Simulation summary

[r2SCAN] YSc₂Au₄Si₄ (space group Immm): energy above the convex hull = 18 meV/atom, atomisation energy per atom = 4.75 eV/atom, total density of states (TDOS) at EF = 0.21 per eV per atom, band value of the electronic specific heat coefficient = 5.5 mJ/(mol K²), ρ_calc = 9.14 g cm⁻³, ΔHf (incl. SOC) = -0.721 eV/atom
[PBEsol+DMFT] NiAuAgIn₂ (space group P3m1), uniaxial [11-20] strain of -1%: electronic specific heat coefficient = 7.240 mJ/(mol K²)
[r2SCAN] CaMgZn₁₀ (space group Pmmm): energy above the convex hull = 62 meV/atom, atomisation energy per atom = 1.69 eV/atom, total density of states (TDOS) at EF = 0.28 per eV per atom, band value of the electronic specific heat coefficient = 7.8 mJ/(mol K²), ρ_calc = 6.03 g cm⁻³
[r2SCAN] SrAlIrO₆ (space group P312): energy above the convex hull = 65 meV/atom, atomisation energy per atom = 5.23 eV/atom, total density of states (TDOS) at EF = 0.27 per eV per atom, band value of the electronic specific heat coefficient = 5.67 mJ/(mol K²), ρ_calc = 5.64 g cm⁻³, ΔHf (incl. SOC) = -1.963 eV/atom
[r2SCAN] La₂CuGa₃ (space group P-6m2): energy above the convex hull = 27 meV/atom, atomisation energy per atom = 4.02 eV/atom, total density of states (TDOS) at EF = 0.74 per eV per atom, band value of the electronic specific heat coefficient = 10.44 mJ/(mol K²), ρ_calc = 6.55 g cm⁻³
[r2SCAN] Ti₅Si₂P₂ (space group Cmce): energy above the convex hull = 0.0 meV/atom, atomisation energy per atom = 5.47 eV/atom, total density of states (TDOS) at EF = 0.31 per eV per atom, band value of the electronic specific heat coefficient = 6.57 mJ/(mol K²), ρ_calc = 4.41 g cm⁻³
[r2SCAN+rVV10, harmonic] AgAlTe2 (space group I-42d): r2SCAN first phonon gap ω_top/ω_bottom (no gap = 1) = 1.91, r2SCAN ZPE = 26.9 meV/atom, vib. entropy (298 K, r2SCAN) = 166.4 J/(mol K)
[PBEsol+DMFT] Ti₄In₃, (0001) thin film, ~12 Å slab cut parallel to the {0001} planes of the hexagonal parent structure: electronic specific heat coefficient = 31.122 mJ/(mol K²)
[r2SCAN] NpPuN3 (space group C2/m): energy above the convex hull = 88 meV/atom, atomisation energy per atom = 5.77 eV/atom, total density of states (TDOS) at EF = 0.43 per eV per atom, band value of the electronic specific heat coefficient = 5.00 mJ/(mol K²), ρ_calc = 11.36 g cm⁻³, ΔHf (incl. SOC) = -1.443 eV/atom
[r2SCAN] Cs3Cu2F7 (space group I4/mmm): energy above the convex hull = 53 meV/atom, atomisation energy per atom = 3.74 eV/atom, total density of states (TDOS) at EF = 0.14 per eV per atom, band value of the electronic specific heat coefficient = 4.0 mJ/(mol K²), ρ_calc = 5.30 g cm⁻³
[r2SCAN] MnPa₄O₁₀ (space group I4/m): energy above the convex hull = 0.0 meV/atom, atomisation energy per atom = 7.44 eV/atom, total density of states (TDOS) at EF = 0.40 per eV per atom, band value of the electronic specific heat coefficient = 14.1 mJ/(mol K²), ρ_calc = 9.71 g cm⁻³, ΔHf (incl. SOC) = -3.650 eV/atom
[r2SCAN] Y₂Ti₄O₁₁ (space group C2/c): vibrational entropy S_vib at T = 50 K = 14 J/(mol K), vibrational entropy S_vib at T = 100 K = 65 J/(mol K), vibrational entropy S_vib at T = 200 K = 189 J/(mol K), vibrational entropy S_vib at T = 298 K = 301 J/(mol K), vibrational entropy S_vib at T = 600 K = 551 J/(mol K), vibrational entropy S_vib at T = 1000 K = 756 J/(mol K)
[PBEsol+DMFT at 600 K with a fixed double counting] TiV2C2 (space group Immm): magnetic-ion share of the DMFT DOS at the gap edge where that share is smaller (0 if gapless or if a wide band sets the gap) = 0.00 %, electronic heat capacity coefficient by DMFT = 5.30 mJ/(mol K²)
[PET-OMat, harmonic, at constant volume, on a structure that the potential relaxed and DFT didn't] SmBe₂ScS₅ (space group Cm): harmonic heat capacity at 298 K by a learned potential = 189.0 J/(mol K)
[r2SCAN] Sr2Ir4ZnGa3 (space group P-4m2): energy above the convex hull = 45 meV/atom, atomisation energy per atom = 4.76 eV/atom, total density of states (TDOS) at EF = 0.34 per eV per atom, band value of the electronic specific heat coefficient = 7.9 mJ/(mol K²), ρ_calc = 10.7 g cm⁻³, ΔHf (incl. SOC) = -0.534 eV/atom
[r2SCAN+rVV10] BiIn₂Se₄ (space group Imma): heat capacity at constant volume (50 K) = 90.3 J/(mol K), heat capacity at constant volume (100 K) = 142.1 J/(mol K), heat capacity at constant volume (200 K) = 165.2 J/(mol K), heat capacity at constant volume (298 K) = 170.1 J/(mol K), heat capacity at constant volume (600 K) = 173.6 J/(mol K), heat capacity at constant volume (1000 K) = 174.3 J/(mol K)